DFT results

We ran r2SCAN+rVV10 on TlInZrCl6 (P-31c, no. 163) and found that its hull distance is 58 meV per atom, its cohesive energy of the solid is 3.80 eV per atom, its theoretical density is 3.67 g cm⁻³ and its formation enthalpy with spin-orbit coupling is -1.680 eV per atom.
When trirutile-type manganese(II) antimonate is calculated with r2SCAN+U, the hull distance is 9 meV per atom, the theoretical density is 6.21 g cm⁻³ and the formation enthalpy with spin-orbit coupling is -1.773 eV per atom.